Simulation summary

crystal & symmetry & functional & on-site magnetic moment m_Ag [Bohr magnetons] & on-site magnetic moment m_Am [Bohr magnetons] & on-site magnetic moment m_I [Bohr magnetons] \\
\hline
AmAgCs2I6 & Fm-3m & r2SCAN+rVV10 & -0.04 & 6.09 & -0.04 \\